Calculated properties

Q: What does Eliashberg theory (on r2SCAN's linear response, with PBEsol's spin-orbit correction) give for Nb8Re in I4/mmm?
A: The clean-limit coherence length (r2SCAN, with any SOC correction) is 27 nm, the electron–phonon coupling constant times mean square phonon energy (r2SCAN, including any spin–orbit correction) is 325 meV² and the logarithmic moment ω_log of the Eliashberg spectral function at the r2SCAN level, after any spin-orbit correction is 13.6 meV.

Q: What does Eliashberg theory (on r2SCAN's linear response, with PBEsol's spin-orbit correction) give for TiSnS2 (titanium tin sulfide) in #166?
A: The clean-limit coherence length (r2SCAN, with any SOC correction) is 110 nm, the electron–phonon coupling constant times mean square phonon energy (r2SCAN, including any spin–orbit correction) is 289 meV² and the logarithmic average phonon frequency ω_log is 11.6 meV.

Task: estimate the Eliashberg theory (on r2SCAN's linear response, with PBEsol's spin-orbit correction) result for HfNbCN in P4/mmm (spin-orbit: if heavy).
Answer: clean-limit coherence length (r2SCAN, with any SOC correction) 36 nm, relative spread of the superconducting gap over the Fermi surface (r2SCAN, with any SOC correction) 35 % and electron–phonon coupling constant times mean square phonon energy (r2SCAN, including any spin–orbit correction) 1322 meV²